Simulation summary

| Compound | Space group | System | Functional | Remark | Result | measured |
|---|---|---|---|---|---|---|
| ZnPt₃O₇ | P-1, triclinic | temperature: 300 | Boltzmann equation in PET-MAD, on a structure that the potential relaxed and DFT didn't | - | share of the lattice thermal conductivity that is tunnelling between modes at 300 K by the Boltzmann equation in a learned potential 1.00 %; share of the heat-carrying phonons' scattering that is by four-phonon collisions at 300 K by the Boltzmann equation in a learned potential 6.0 %; free path beyond which half of the heat is carried at 300 K by the Boltzmann equation in a learned potential 242.5 nm; lattice thermal conductivity along a at 300 K by the Boltzmann equation in a learned potential 69.62 W/(m K); lattice thermal conductivity along b at 300 K by the Boltzmann equation in a learned potential 59.47 W/(m K); lattice thermal conductivity along c at 300 K by the Boltzmann equation in a learned potential 32.62 W/(m K) | - |
| GaBr₂ | - | (001) slab, thickness ~10 Å, Cl replacing the outermost Br atoms | HSEsol | - | computed smallest direct gap 4.116 eV | - |
| MoPd7 | I4/mmm | - | r2SCAN meta-GGA | - | bulk modulus 199 GPa | - |
| FeBe₃ | P4/mmm, tetragonal | +1.6% strain applied along the [110] axis | WC | not the ground state | magnetic moment 0.00 μB/atom | - |
| (Ta₂O₅)₀.₄₃₂(Nb₂O₅)₀.₁₆₈(ZrO₂)₀.₂₄(HfO₂)₀.₁₆ glass | - | - | r²SCAN+rVV10 | a learned potential made the glass; this method failed its lab check; its conductivities tend to be low | Allen-Feldman thermal conductivity (100 K) 0.377 W/(m K); Allen-Feldman thermal conductivity (150 K) 0.513 W/(m K); Allen-Feldman thermal conductivity (200 K) 0.613 W/(m K); Allen-Feldman thermal conductivity (250 K) 0.686 W/(m K); Allen-Feldman thermal conductivity (400 K) 0.811 W/(m K); Allen-Feldman thermal conductivity (500 K) 0.852 W/(m K) | - |
| Ba₂ScInO₆ | Fm-3m, cubic | - | HSE06 hybrid DFT | - | computed band gap 0.00 eV | - |
| Ti3W2 | R-3m | - | DFT-LDA | - | formation energy -0.04 eV/atom | - |
| gamma-InSe | R3m, rhombohedral | - | HSEsol | - | computed band gap 1.02 eV | band gap 1.32 eV (rhombohedral, indirect) |
| Li₄BaP₂ | R-3m, rhombohedral | - | PBEsol on HSE06 bands with spin–orbit coupling | - | electron mobility at 300 K (mean over directions) 62.12 cm²/(V s); electron mobility at 300 K (in the basal plane) 59.17 cm²/(V s); electron mobility at 300 K (along c) 68.02 cm²/(V s); hole mobility at 300 K (mean over directions) 35.43 cm²/(V s); hole mobility at 300 K (in the basal plane) 42.20 cm²/(V s); hole mobility at 300 K (along c) 21.89 cm²/(V s) | - |
| La₂Mg₂Zn₁₅ | R-3m, rhombohedral | - | r2SCAN meta-GGA | - | formation energy -0.29 eV/atom | - |
| Na2HgGeS4 | I-4 | - | r²SCAN with spin–orbit coupling | - | valence spin splitting 0.00 meV; conduction spin splitting 0.00 meV | - |
| amorphous Hf71Al29 oxynitride with 30% N | - | - | r²SCAN+rVV10 | a learned potential made the glass; this method failed its lab check; its conductivities tend to be low | Allen-Feldman thermal conductivity (600 K) 0.988 W/(m K) | - |
| ErMnGe | Pnma, orthorhombic | - | r2SCAN meta-GGA | - | states at the Fermi level 0.77 per eV per atom | - |
| Ta4GeP | P4/mcc | - | r2SCAN meta-GGA | - | reflectance (450 nm) 51 %; reflectance (550 nm) 51 %; reflectance (633 nm) 52 %; reflectance (650 nm) 52 % | - |
| LaWBO₆ | P2₁, monoclinic | - | r2SCAN meta-GGA | - | formation energy -2.91 eV/atom | - |
| Al(111)/Pd(111) | - | - | r²SCAN+rVV10 | - | work of separation 5.15 J/m²; shortest distance across 2.51 Å; contact potential -1.28 eV | - |
| HfS₂ | Fd-3m, cubic | - | r2SCAN meta-GGA | - | mean Bader charge (Hf) 2.25 e; mean Bader charge (S) -1.13 e | - |
| Ta₃PtN | Cmcm, orthorhombic | - | r2SCAN meta-GGA | - | shear modulus 62.3 GPa; Young's modulus 174 GPa; Poisson ratio 0.40; density 17 g/cm³; hydrostatic bulk modulus 277 GPa; universal anisotropy index 5.3 | - |
| Mn₂Co₄Au₂N | I4/mmm, tetragonal | - | OFR2 | doubtful: it includes the strain energy of another functional's geometry | formation energy -0.07 eV/atom | - |
| TiTa5C3 | C2/m | - | r²SCAN+DMFT at 600 K with a fixed double counting, paramagnetic | - | paramagnet's gap by DMFT 0.0 eV; mass enhancement by DMFT 1.03; instantaneous local moment by DMFT 1.536 μB | - |
| T2-phase Ta₅GeB₂ (101) | - | top layer Ta, then Ge | r2SCAN meta-GGA | - | work function 3.66 eV | - |
| PdAu₂Zn₃ | P4/mmm, tetragonal | - | r2SCAN meta-GGA | - | states at the Fermi level 0.27 per eV per atom | - |
| Y2Sc4Si3O2 | I4/mmm | - | r2SCAN meta-GGA | - | nearest neighbours (Sc–O) 2.14 Å; nearest neighbours (Y–O) 2.40 Å; nearest neighbours (Sc–Si) 2.77 Å | - |
| La₂Sc₄Si₃O₂ | I4/mmm, tetragonal | - | r2SCAN meta-GGA | - | shear modulus 61.9 GPa; Young's modulus 151 GPa; Poisson ratio 0.22; density 4.35 g/cm³; hydrostatic bulk modulus 89.1 GPa; universal anisotropy index 0.42 | - |